Calculated properties

Li3SiTe3 (space group P-31m) was studied in r2SCAN+rVV10, where its total magnetic moment per formula unit equals 0.00 μB.
Ga3RuBa (space group Pm-3m) was studied in PBEsol, where its magnetic moment per formula unit equals 0.00 μB.
CrNiLiO4 (space group Imma) was studied in r2SCAN, where its total spin moment equals 1.00 μB per formula unit.
Within r2SCAN+rVV10, Rb4AuS (space group P4/nmm) is found to have a total spin moment of 0.00 μB/formula unit.
Within rVV10+SOC, Co2CdO3 (space group P3m1) (remark: not the ground state) is found to have a magnetic moment per formula unit of 5.80 μB.
Within r2SCAN, AgHf2 (space group I4/mmm) is found to have a net magnetic moment per formula unit of 0.00 μB.
Al2SbTe (space group P-3m1) was studied in r2SCAN+rVV10, where its total magnetic moment per formula unit equals 0.00 μB.
lithium manganese(III) oxide (space group R3m) was studied in PBEsol (remark: not the ground state), where its net magnetic moment per formula unit equals 4.0 μB.
Within r2SCAN+rVV10, Ga9Pt2Y3 (space group Immm) is found to have a total spin moment of 0.00 μB/formula unit.
Within r2SCAN+rVV10, Ir2PbSe3 (space group P21) is found to have a total magnetic moment of 0.00 μB per formula unit.
NaWSi2 (space group P21/m) was studied in r2SCAN, where its net moment per formula unit equals 0.00 μB.
RuTaK2O6 (space group Fm-3m) was studied in HSE06 (remark: not the ground state), where its total magnetic moment equals 3.0 μB/formula unit.
VKCsF7 (space group P21/m) was studied in r2SCAN+U, where its magnetic moment equals 0.00 μB/formula unit.
HgGdRbS3 (space group Cmcm) was studied in r2SCAN+rVV10, where its total magnetic moment per formula unit equals 0.00 μB.
Within r2SCAN+U, Ca4MnFe3O10 (space group P21/c) is found to have a total magnetic moment of 0.00 μB per formula unit.
BaPd2SnSb (space group P21/m) was studied in r2SCAN, where its total magnetic moment equals 0.00 μB per formula unit.